Computed values

Mg4Ir7Si6 (Im-3m) was studied in DFT-r2SCAN (remark: metallic, and in good metals electrons carry most of the heat), where its B/G equals 2.07, its speed of sound (longitudinal) equals 5.40 km/s, its shear-wave speed c$_s$ equals 2.93 km/s, its Debye sound velocity v$_D$ equals 3.27 km/s, its Debye temperature equals 396 K and its amorphous limit of the lattice thermal conductivity equals 1.0 W/m-K.
Within DFT-r2SCAN, BaMgAu4Zn2 (R-3m) (remark: metallic, and in good metals electrons carry most of the heat) is found to have a B/G of 3.17, a speed of sound (longitudinal) of 2.88 km/s, a shear-wave speed c$_s$ of 1.36 km/s, a Debye sound velocity v$_D$ of 1.53 km/s, a Debye temperature of 165 K and an amorphous limit of the lattice thermal conductivity of 0.41 W/m-K.
Within DFT-r2SCAN, Ge4 Pr1 Rh6 (No. 187) (remark: metallic, and in good metals electrons carry most of the heat) is found to have a B/G of 2.29, a speed of sound (longitudinal) of 5.49 km/s, a shear-wave speed c$_s$ of 2.88 km/s, a Debye sound velocity v$_D$ of 3.22 km/s, a Debye temperature of 384 K and an amorphous limit of the lattice thermal conductivity of 1.0 W/m-K.
Within r2SCAN+rVV10, Sn2Sb2Se5 (P-3m1) is found to have a B/G of 1.65, a speed of sound (longitudinal) of 3.49 km/s, a shear-wave speed c$_s$ of 2.02 km/s, a Debye sound velocity v$_D$ of 2.24 km/s, a Debye temperature of 223 K and an amorphous limit of the lattice thermal conductivity of 0.47 W/m-K.
Within r2SCAN+rVV10, ZrP2Se6 (R3) is found to have a B/G of 1.42, a speed of sound (longitudinal) of 2.84 km/s, a shear-wave speed c$_s$ of 1.71 km/s, a Debye sound velocity v$_D$ of 1.90 km/s, a Debye temperature of 188 K and an amorphous limit of the lattice thermal conductivity of 0.39 W/m-K.
CaPdF4 (I4/mcm) was studied in DFT-r2SCAN, where its B/G equals 2.46, its speed of sound (longitudinal) equals 5.37 km/s, its shear-wave speed c$_s$ equals 2.76 km/s, its Debye sound velocity v$_D$ equals 3.09 km/s, its Debye temperature equals 387 K and its amorphous limit of the lattice thermal conductivity equals 1.1 W/m-K.
Ta$_3$Mn$_2$Rh (P4/mmm) was studied in DFT-r2SCAN (remark: metallic, and in good metals electrons carry most of the heat), where its B/G equals 2.71, its speed of sound (longitudinal) equals 5.13 km/s, its shear-wave speed c$_s$ equals 2.55 km/s, its Debye sound velocity v$_D$ equals 2.86 km/s, its Debye temperature equals 348 K and its amorphous limit of the lattice thermal conductivity equals 0.95 W/m-K.
Bi2MnSe4 (C2/m) was studied in r2SCAN+rVV10, where its B/G equals 2.17, its speed of sound (longitudinal) equals 2.92 km/s, its shear-wave speed c$_s$ equals 1.56 km/s, its Debye sound velocity v$_D$ equals 1.74 km/s, its Debye temperature equals 174 K and its amorphous limit of the lattice thermal conductivity equals 0.38 W/m-K.
Within DFT-r2SCAN, La$_4$Re$_6$O$_{19}$ (I23) (remark: metallic, and in good metals electrons carry most of the heat) is found to have a B/G of 2.01, a speed of sound (longitudinal) of 5.01 km/s, a shear-wave speed c$_s$ of 2.74 km/s, a Debye sound velocity v$_D$ of 3.06 km/s, a Debye temperature of 389 K and an amorphous limit of the lattice thermal conductivity of 1.1 W/m-K.
Rb$_2$CO$_3$ (P2$_1$/c) was studied in DFT-r2SCAN, where its B/G equals 2.13, its speed of sound (longitudinal) equals 3.25 km/s, its shear-wave speed c$_s$ equals 1.75 km/s, its Debye sound velocity v$_D$ equals 1.95 km/s, its Debye temperature equals 222 K and its amorphous limit of the lattice thermal conductivity equals 0.55 W/m-K.
Ag$_3$AsO$_4$ (C2/c) was studied in DFT-r2SCAN, where its B/G equals 5.42, its speed of sound (longitudinal) equals 3.77 km/s, its shear-wave speed c$_s$ equals 1.45 km/s, its Debye sound velocity v$_D$ equals 1.64 km/s, its Debye temperature equals 200 K and its amorphous limit of the lattice thermal conductivity equals 0.62 W/m-K.
Within DFT-r2SCAN, Hf$_7$P$_4$ (C2/m) (remark: metallic, and in good metals electrons carry most of the heat) is found to have a B/G of 1.99, a speed of sound (longitudinal) of 4.74 km/s, a shear-wave speed c$_s$ of 2.60 km/s, a Debye sound velocity v$_D$ of 2.90 km/s, a Debye temperature of 330 K and an amorphous limit of the lattice thermal conductivity of 0.81 W/m-K.